compound & space group & method & remark & result \\
\hline
Cu5Co3 & P-6m2 & PBEsol & - & volume of the conventional unit cell (Z = 1) 95.43 Å³ \\
trigonal FeIr$_{3}$Ni$_{2}$Si$_{3}$ & P3m1 & MACE-MPA-0 (machine-learned potential) & - & volume of the conventional unit cell (Z = 1) 126.3 Å³ \\
VTaO4 & F222 & N12 & not the ground state & volume of the conventional unit cell (Z = 4) 283.1 Å³; volume per atom 11.80 Å³ \\
hexagonal TiMoS$_{4}$ & P$\bar{6}$m2 & PBE+D3(BJ) & - & volume of the conventional unit cell 106.4 Å³; number of formula units Z 1 \\
GeAs2S2Te2 & Cm & MACE-MPA-0 (machine-learned potential) & - & volume of the conventional unit cell 814.9 Å³; number of atoms in the cell 28; volume per atom 29.10 Å³ \\
cubic Hg$_{7}$Al & Fm$\bar{3}$m & r2SCAN+SOC & - & volume of the conventional unit cell (Z = 4) 744.5 Å³ \\
Y3PtAl3Sn2 & P-62m & r2SCAN & - & volume of the conventional unit cell (9 atoms) 197.4 Å³ \\
rhombohedral Cs$_{4}$CdP$_{2}$ & R$\bar{3}$m & r2SCAN & - & volume of the conventional unit cell (hexagonal axes, Z = 3) 959.7 Å³ \\
tetragonal CaTi$_{2}$In$_{4}$ & I4/mmm & SCAN+rVV10 & - & volume of the conventional unit cell (Z = 2) 303.9 Å³; volume per atom 21.71 Å³ \\
rhombohedral ZnSi$_{2}$Se & R3m & r2SCAN & - & volume of the conventional unit cell (hexagonal axes, 12 atoms) 257.0 Å³ \\
orthorhombic CdZnO$_{2}$ & Pmn2$_{1}$ & r2SCAN & - & volume of the conventional unit cell 109.8 Å³; number of formula units Z 2 \\
hexagonal MoP & P6$_{3}$/mmc & r2SCAN & - & volume of the conventional unit cell 57.85 Å³; number of atoms in the cell 4 \\
orthorhombic Ca$_{3}$Zn$_{3}$Hg & Imm2 & r2SCAN & - & volume of the conventional unit cell (Z = 2) 351.0 Å³ \\
zinc-blende BP & F$\bar{4}$3m & PBEsol & - & volume of the conventional unit cell (8 atoms) 92.42 Å³; volume per atom 11.55 Å³ \\
TiVSi2 & Cmmm & PBE & - & volume of the conventional unit cell (Z = 2) 111.0 Å³ \\
orthorhombic Al$_{3}$P$_{2}$As & Pmn2$_{1}$ & PBE & - & volume of the conventional unit cell 260.5 Å³; number of formula units Z 2 \\
orthorhombic Pd$_{3}$Cu & Pmmm & PET-OMat-S (machine-learned potential) & - & volume of the conventional unit cell 58.14 Å³; number of formula units Z 1 \\
trigonal Pt$_{2}$In$_{2}$Sn & P$\bar{3}$m1 & PBEsol & - & volume of the conventional unit cell 100.9 Å³; number of atoms in the cell 5 \\
orthorhombic Zr$_{2}$SiN$_{4}$ & P2$_{1}$2$_{1}$2$_{1}$ & r2SCAN & - & volume of the conventional unit cell (Z = 4) 342.7 Å³; volume per atom 12.24 Å³ \\
Pb4Sn3S7 & Imm2 & HSE12 & - & volume of the conventional unit cell 719.6 Å³; number of formula units Z 2 \\
ZrOF2·3H2O & Cmcm & r2SCAN+rVV10 & - & volume of the conventional unit cell (52 atoms) 480.5 Å³ \\
trigonal W$_{4}$Se$_{5}$Te$_{3}$ & P3m1 & LDA & - & volume of the conventional unit cell (12 atoms) 252.9 Å³; volume per atom 21.07 Å³ \\
hexagonal SbSeI & P6$_{3}$mc & r2SCAN+D4 & - & volume of the conventional unit cell 199.2 Å³; number of formula units Z 2 \\
rhombohedral ZnSiN$_{2}$ & R3m & PBEsol & - & volume of the conventional unit cell (hexagonal axes) 125.1 Å³; number of formula units Z 3 \\
NbWN2Cl2 & Cm & vdW-DF & - & volume of the conventional unit cell (Z = 2) 204.4 Å³; volume per atom 17.03 Å³ \\
tetragonal Cs$_{4}$AuSbCl$_{10}$ & I4/mmm & r2SCAN+rVV10 & - & volume of the conventional unit cell (Z = 2) 1113 Å³; volume per atom 34.79 Å³ \\
hexagonal Mg$_{2}$BiN & P6$_{3}$/mmc & r2SCAN & - & volume of the conventional unit cell 140.3 Å³; number of atoms in the cell 8 \\
orthorhombic Ba$_{4}$GdSbO$_{8}$ & Cmmm & r2SCAN & - & volume of the conventional unit cell (Z = 2) 485.0 Å³; volume per atom 17.32 Å³ \\
tetragonal Cd$_{3}$HgSe$_{4}$ & I$\bar{4}$2m & WC & - & volume of the conventional unit cell (16 atoms) 452.9 Å³; volume per atom 28.31 Å³ \\
tetragonal Rh$_{3}$Cu & P4/mmm & PBEsol & - & volume of the conventional unit cell (Z = 1) 52.17 Å³ \\
3C-SiC & F$\bar{4}$3m & LDA & - & volume of the conventional unit cell 81.06 Å³; number of formula units Z 4 \\
rhombohedral Pt$_{4}$Zn$_{3}$Ge$_{4}$ & R$\bar{3}$m & r2SCAN & - & volume of the conventional unit cell (hexagonal axes, 33 atoms) 561.0 Å³ \\